DFT results

At the r²SCAN+rVV10 level, PdTe<sub>5</sub> (P2/m) shows a convex hull distance ΔE<sub>hull</sub> of 29 meV per atom, an E<sub>coh</sub> per atom of 2.97 eV per atom, a density of states at the Fermi energy of 0.38 per eV per atom, a bare electronic specific heat coefficient γ of 5.34 mJ/(mol K²), a crystallographic density D<sub>x</sub> of 7.19 g/cm³ and a formation energy with SOC of -0.142 eV per atom. At the r²SCAN level, Ga2Co3Sm (P6/mmm, #191) shows a phonon entropy at 50 K of 19.2 J/(mol K), a phonon entropy at 100 K of 67.8 J/(mol K), a phonon entropy at 200 K of 149.4 J/(mol K), a phonon entropy at 298 K of 204.0 J/(mol K), a phonon entropy at 600 K of 306.0 J/(mol K) and a phonon entropy at 1000 K of 381.6 J/(mol K). According to PBEsol+DMFT, V<sub>2</sub>C (P-3m1) has a Sommerfeld coefficient γ of 3.111 mJ/(mol K²). In the lab, VC0.5 (alloy, orthorhombic, Pbcn) shows a Sommerfeld coefficient of 2.27 mJ/(mol K²). According to r²SCAN+U, GdCrO<sub>4</sub> (I4<sub>1</sub>22) has a C<sub>V</sub>,m at 50 K of 19.8 J/(mol K), a C<sub>V</sub>,m at 100 K of 54.0 J/(mol K), a C<sub>V</sub>,m at 200 K of 93.6 J/(mol K), a C<sub>V</sub>,m at 298 K of 113.4 J/(mol K), a C<sub>V</sub>,m at 600 K of 137.4 J/(mol K) and a C<sub>V</sub>,m at 1000 K of 144.6 J/(mol K).